Calculated properties

* monoclinic ZrO2 (P21/c, no. 14), H interstitial paired with an O vacancy (H_i–V_O): r2SCAN meta-GGA Eb (isolated defects minus complex) for V_O^2+ + H_i^+ -> (V_O-H_i)^3+ -0.19 eV, Eb (isolated defects minus complex) for V_O^0 + H_i^- -> (V_O-H_i)^- 0.88 eV, Eb (isolated defects minus complex) for V_O^- + H_i^- -> (V_O-H_i)^2- 0.72 eV
* BN (F-43m), Be on B's site next to Mg on B's site: HSE06 hybrid DFT Eb (isolated defects minus complex) for Be_B^- + Mg_B^+ -> (Be_B-Mg_B)^0 0.94 eV, Eb (isolated defects minus complex) for Be_B^- + Mg_B^0 -> (Be_B-Mg_B)^- 0.46 eV, Eb (isolated defects minus complex) for Be_B^- + Mg_B^- -> (Be_B-Mg_B)^2- -0.76 eV
* monoclinic HfO2 (P21/c), N on O's site next to Y on Hf's site: r2SCAN meta-GGA Eb (isolated defects minus complex) for N_O^4+ + Y_Hf^- -> (N_O-Y_Hf)^3+ 1.18 eV, Eb (isolated defects minus complex) for N_O^- + Y_Hf^- -> (N_O-Y_Hf)^2- -0.40 eV
* wurtzite ZnO, substitutional S on the O site paired with substitutional Li on the Zn site (S_O–Li_Zn): r2SCAN meta-GGA (remark: Li_Zn probably holds its hole too weakly here) Eb (isolated defects minus complex) for Li_Zn^- + S_O^0 -> (Li_Zn-S_O)^- 0.02 eV
* hexagonal GaN, substitutional Sn on the Ga site paired with substitutional C on the Ga site (Sn_Ga–C_Ga): HSE06 hybrid DFT Eb (isolated defects minus complex) for C_Ga^+ + Sn_Ga^+ -> (C_Ga-Sn_Ga)^2+ -0.34 eV, Eb (isolated defects minus complex) for C_Ga^+ + Sn_Ga^+ + 2 e⁻ -> (C_Ga-Sn_Ga)^0 1.71 eV
* ZrHfO4 (Pc, no. 7), substitutional Sr on the Hf site paired with substitutional Mg on the Hf site (Sr_Hf–Mg_Hf), ordered alloy structure: PBE0 (remark: the host may rearrange around Mg_Hf(0)) Eb (isolated defects minus complex) for Mg_Hf^0 + Sr_Hf^0 -> (Mg_Hf-Sr_Hf)^0 1.37 eV
* β-Ga2O3 (C2/m, no. 12), Ga vacancy paired with substitutional Sn on the Ga site (V_Ga–Sn_Ga): HSE06 hybrid DFT (remark: Sn_Ga–v_Ga(+2) can rearrange into a lower defect; the host may rearrange around Sn_Ga–v_Ga(+2); Sn_Ga–v_Ga can rearrange into a lower defect; v_Ga(+2) can rearrange into a lower defect; the host may rearrange around v_Ga(+2); v_Ga can rearrange into a lower defect) Eb (isolated defects minus complex) for Fermi level at the host's own trapped hole's level 0.21 eV
* 4H-SiC (P63mc), vacancy of Si next to a vacancy of Si: r2SCAN meta-GGA (remark: v_Si–v_Si(-4) can rearrange into a lower defect; v_Si–v_Si(-4) may not be converged; v_Si can rearrange into a lower defect) Eb (isolated defects minus complex) for V_Si^2- + V_Si^2- -> (V_Si-V_Si)^4- -1.39 eV